Calculations on In7N2P4As [R3m] (-2.25% uniaxial strain along [11-20]) with DFT (PBEsol) yield a minimum optical phonon frequency ω$_{min}$ at the Γ point (imaginary modes negative) of 26.62 cm^-1.

Calculations on Cs$_3$NbSe$_2$Te$_2$ [Fmm2] with PET-OMat-S (machine-learned potential) yield a minimum optical phonon frequency ω$_{min}$ at the Γ point (imaginary modes negative) of 22.59 cm^-1.